Calculated properties

C1 Hf3 N3 Ti1 in Amm2 was studied in PBEsol+DMFT, where its electronic specific heat coefficient equals 6.824 mJ/(mol K²).

Ba2 Ni3 O8 in C2/m was studied in r2SCAN+U, where its heat capacity C_v at 50 K equals 39 J/(mol K), its heat capacity C_v at 100 K equals 92 J/(mol K), its heat capacity C_v at 200 K equals 186 J/(mol K), its heat capacity C_v at 298 K equals 242 J/(mol K), its heat capacity C_v at 600 K equals 299 J/(mol K) and its heat capacity C_v at 1000 K equals 315 J/(mol K).

Within r2SCAN, BaCuZnSi2 in I-4m2 is found to have an energy above the ground-state hull of 49 meV per atom, an atomization energy per atom of 3.65 eV atom⁻¹, a total DOS at the Fermi energy of 0.31 per eV per atom, a bare Sommerfeld coefficient of 3.65 mJ/(mol K²) and a calculated density of 5.48 g/cm³.

Within PBEsol+DMFT, CaNiZn in Imma is found to have an electronic specific heat coefficient of 5.166 mJ/(mol K²).

TbIr2Ge2 in P4/nmm was studied in r2SCAN, where its S_vib(50 K) equals 27.0 J/(mol K), its S_vib(100 K) equals 73.0 J/(mol K), its S_vib(200 K) equals 143.0 J/(mol K), its S_vib(298 K) equals 189.0 J/(mol K), its S_vib(600 K) equals 274.0 J/(mol K) and its S_vib(1000 K) equals 337.0 J/(mol K).

Within r2SCAN+rVV10, Ag2 Hg1 Si1 Te4 in I4̄2m is found to have a S_vib(50 K) of 92.0 J/(mol K), a S_vib(100 K) of 181.6 J/(mol K), a S_vib(200 K) of 299.2 J/(mol K), a S_vib(298 K) of 374.4 J/(mol K), a S_vib(600 K) of 511.2 J/(mol K) and a S_vib(1000 K) of 612.0 J/(mol K).

ordered Ba₀.₂₅Sr₀.₂₅Ca₀.₅Se in P2/m was studied in r2SCAN+rVV10, where its S_vib(50 K) equals 9.2 J/(mol K), its S_vib(100 K) equals 29.2 J/(mol K), its S_vib(200 K) equals 58.6 J/(mol K), its S_vib(298 K) equals 77.4 J/(mol K), its S_vib(600 K) equals 111.8 J/(mol K) and its S_vib(1000 K) equals 137.0 J/(mol K).

Within r2SCAN, HfTi2Rh5 in Pbam is found to have an energy above the ground-state hull of 70 meV per atom, an atomization energy per atom of 6.18 eV atom⁻¹, a total DOS at the Fermi energy of 0.46 per eV per atom, a bare Sommerfeld coefficient of 8.64 mJ/(mol K²), a calculated density of 10.89 g/cm³ and an energy of formation including the spin-orbit interaction of -0.817 eV atom⁻¹.

Within r2SCAN, Fe2 In3 La3 in C2/m is found to have an energy above the ground-state hull of 198 meV per atom, an atomization energy per atom of 3.84 eV atom⁻¹, a total DOS at the Fermi energy of 0.62 per eV per atom, a bare Sommerfeld coefficient of 11.76 mJ/(mol K²) and a calculated density of 6.99 g/cm³.

Within r2SCAN, Au2 La5 Zn1 in I4/mcm is found to have an energy above the ground-state hull of 44 meV per atom, an atomization energy per atom of 4.01 eV atom⁻¹, a total DOS at the Fermi energy of 0.99 per eV per atom, a bare Sommerfeld coefficient of 18.72 mJ/(mol K²), a calculated density of 8.13 g/cm³ and an energy of formation including the spin-orbit interaction of -0.531 eV atom⁻¹.

Ag1 Al3 Fe2 in P4/mmm was studied in r2SCAN, where its energy above the ground-state hull equals 66 meV per atom, its atomization energy per atom equals 3.98 eV atom⁻¹, its total DOS at the Fermi energy equals 0.48 per eV per atom, its bare Sommerfeld coefficient equals 6.78 mJ/(mol K²) and its calculated density equals 6.20 g/cm³.

Zr5Ge3N in P63/mcm was studied in r2SCAN, where its energy above the ground-state hull equals 0.0 meV per atom, its atomization energy per atom equals 6.16 eV atom⁻¹, its total DOS at the Fermi energy equals 0.39 per eV per atom, its bare Sommerfeld coefficient equals 8.19 mJ/(mol K²) and its calculated density equals 7.29 g/cm³.